First-principles data

formula & space group & case & functional & remark & result \\
\hline
orthorhombic La2GeSi3 & Imm2 & - & r2SCAN meta-GGA & - & free-carrier plasma energy without interband screening 4.83 eV; minimum unscreened plasma energy over polarizations 4.71 eV; lowest plasmon excitation energy 14.49 eV; plasmonic figure of merit −ε′/ε″ at 633 nm 0.23; absorptance averaged over the solar spectrum in the opaque limit 39 %; daylight transmission at 10 nm thickness 29 % \\
LiLaPu2N4 & Cmcm & - & r2SCAN meta-GGA & - & bare plasma frequency ω_pl 0.43 eV; RMS Fermi velocity 2.18 ×10⁵ m/s; bulk resistivity × electron mean free path 685 ×10⁻¹⁶ Ω m²; ħω_p,min 0.10 eV; largest principal plasma frequency 0.61 eV; electrical resistivity times electron mean free path (ρ·λ) for transport along the best axis 384 ×10⁻¹⁶ Ω m² \\
tetragonal La2CoO4 & I4/mmm & - & r2SCAN+U & - & E_hull 26 meV per atom; density 6.94 g/cc \\
tetragonal Hf5Co4Cu & P4/mmm & - & r2SCAN meta-GGA & - & Hf-projected spin moment magnitude from a calculation with spin-orbit coupling 0.19 μ_B; Co-projected spin moment magnitude from a calculation with spin-orbit coupling 1.46 μ_B; total spin mag. moment incl. SO coupling 3.53 μB per formula unit \\
Rh2S2IBr & Cm & - & r2SCAN+rVV10 & - & heat of formation -0.50 eV per atom \\
Zr4Co3Ru & Pmmm & - & r2SCAN with spin–orbit coupling & - & μ₀M_spin 0.28 T \\
tetragonal BaCaAg2Te2F2 & P4mm & external pressure of 1 GPa & DFT (PBEsol) & - & wavenumber of the lowest-lying optical phonon at the Brillouin zone centre (negative if imaginary) 53.97 cm^-1; one-third of the trace of the high-frequency dielectric tensor 6.915; isotropically averaged refractive index n(λ → ∞) 2.630 \\
hexagonal NaTlTe2 & P-6m2 & - & r2SCAN+rVV10 & - & DOS at the Fermi level (SOC included) 0.04 per eV per atom \\
rhombohedral Co7P25 & R-3 & - & r2SCAN meta-GGA & - & density 4.25 g/cc; energy above the convex hull of competing phases 52 meV per atom; atomization energy per atom 4.07 eV per atom; Fermi-level density of states 0.24 per eV per atom \\
monoclinic BiScS2 & C2/c & - & r2SCAN+rVV10 & - & C46 -3.9 GPa \\
monoclinic Sr2Zn2As3 & C2/m & arsenic vacancy defect (Vac_As), 4i site, fractional coordinates 0.43, 0, 0.38, growth regime where this defect forms most readily & r2SCAN with HSE06 band edges & - & E_form (E_F at midgap) 1.25 eV \\
orthorhombic LaYRh2Ge4 & Immm & - & r2SCAN meta-GGA & - & reflectivity for light of wavelength 450 nm 45 %; reflectivity for light of wavelength 550 nm 45 %; reflectivity for light of wavelength 633 nm 44 %; reflectivity for light of wavelength 650 nm 45 % \\
tetragonal UCo2Ge2 & I4/mmm & - & r2SCAN meta-GGA & - & ρ × λ (worst axis) 18.4 ×10⁻¹⁶ Ω m²; current spin polarisation P -78 % \\
Sn substituting for Ge or Si at the SiO2/Si0.75Ge0.25(001) interface & - & incorporated dose: 0.83x10^14 at/cm2 & r2SCAN meta-GGA & an idealized interface; this method failed its lab check & segregation energy E_seg from the Si0.75Ge0.25 interior -0.10 eV; upward shift of the SiO2 band edges relative to those of Si0.75Ge0.25 caused by the dopant -0.01 eV \\
Ag2SeO2 & R-3m & - & r2SCAN meta-GGA & - & density 5.86 g/cc; energy above the convex hull of competing phases 34 meV per atom; atomization energy per atom 3.23 eV per atom \\
YNi4Ag & F-43m & - & r2SCAN meta-GGA & - & magnetization M 0.23 μ_B/atom \\